Calculated properties

When Dy5Sb3 in P6_3/mcm is calculated with r2SCAN+rVV10, the highest spin magnetic moment μ_spin in any atom-centred sphere with 4f moments left out is 0.17 μB.